First-principles data

bixbyite diindium trioxide, complex of F in an interstitial position and a Mo-for-In substitution
functional: HSE06
remark: shallow levels aren't counted
most negative stable charge state: 0 e

magnesium monoxide (MgO), complex of a B-for-Mg substitution and an Al-for-Mg substitution
functional: HSE06
remark: Al_Mg–B_Mg(-3) can rearrange into a lower defect; Al_Mg–B_Mg(-3) has rearranged away from the named sites; the host may rearrange around Al_Mg–B_Mg(-3); some electrons of Al_Mg–B_Mg(-3) may be the host's own; Al_Mg–B_Mg can rearrange into a lower defect; shallow levels aren't counted
most negative stable charge state: -3 e

A-lanthanum sesquioxide, complex of a N-for-O substitution and a N-for-O substitution
functional: HSE06
remark: a level of N_O–N_O may be missing; shallow levels aren't counted
most negative stable charge state: -2 e

4H-carborundum (space group #186), complex of F in an interstitial position and F in an interstitial position
functional: HSE06
remark: shallow levels aren't counted
most negative stable charge state: -2 e

zinc blende SiGe, Ge monovacancy, ordered alloy phase
functional: HSE06
remark: v_Ge(-3) can rearrange into a lower defect; shallow levels aren't counted
most negative stable charge state: -3 e

h-boron nitride, complex of a C-for-B substitution and an Al-for-B substitution
functional: HSE06
remark: some electrons of Al_B–C_B(-2) may be the host's own; the host may rearrange around Al_B–C_B(-2); shallow levels aren't counted
most negative stable charge state: -2 e

low quartz (silicon(IV) oxide), complex of Na in an interstitial position and a C-for-O substitution
functional: HSE06
remark: shallow levels aren't counted
most negative stable charge state: -1 e